Cs6SrBr8 (R-3) by r2SCAN+rVV10 → volume of the unit cell (hexagonal axes, Z = 3) 1944 Å³
K$_2$TcI$_6$ (potassium technetium iodide) (I4/m) by r2SCAN+rVV10 → volume of the unit cell 685.3 Å³, number of atoms in the cell 18
intermetallic YRhPdZn (F-43m) by PBEsol → volume of the unit cell (16 atoms) 264.8 Å³
Ca$_2$ZrO$_3$ (calcium zirconium oxide) (I4/mmm) by r2SCAN → volume of the unit cell 154.8 Å³, number of formula units Z 2, volume per atom 12.90 Å³
Ti$_3$SnO$_8$ (titanium tin oxide) (C2/m) by GFN1-xTB (tight binding) → volume of the unit cell (Z = 2) 220.1 Å³
MoSe$_6$Te$_2$W$_3$ (P3m1) by r2SCAN+rVV10 → volume of the unit cell (12 atoms) 261.8 Å³, volume per atom 21.82 Å³
isokite (CaFMgO$_4$P) by r2SCAN+D4 → volume of the unit cell 360.3 Å³, number of atoms in the cell 32, volume per atom 11.26 Å³
argyrodite Ag$_7$PSe$_6$ by r2SCAN → volume of the unit cell (56 atoms) 1271 Å³
rock salt NSc (Fm-3m) by PBEsol → volume of the unit cell (Z = 4) 89.01 Å³
GaInSTe (P3m1) by PBEsol+D3(BJ) → volume of the unit cell 104.0 Å³, number of atoms in the cell 4
Cd3HgTe4 (Pm) by PBE+D4 → volume of the unit cell 282.4 Å³, number of atoms in the cell 8
Ca2Cr2O5 (Pbam) by PBEsol (remark: not the ground state) → volume of the unit cell (18 atoms) 204.9 Å³, volume per atom 11.39 Å³
CuGaSeTe (Cc) by PBEsol → volume of the unit cell (16 atoms) 384.9 Å³, volume per atom 24.05 Å³
K2SrGeO4 (I-4) by r2SCAN → volume of the unit cell (16 atoms) 296.2 Å³
intermetallic CrCo$_5$ (C2/m) by MACE-MPA-0 (machine-learned potential) → volume of the unit cell 130.1 Å³, number of formula units Z 2, volume per atom 10.84 Å³
La$_2$O$_3$ (lanthanum oxide) (R-3c) by MACE-MPA-0 (machine-learned potential) → volume of the unit cell (hexagonal axes) 535.2 Å³, number of formula units Z 6, volume per atom 17.84 Å³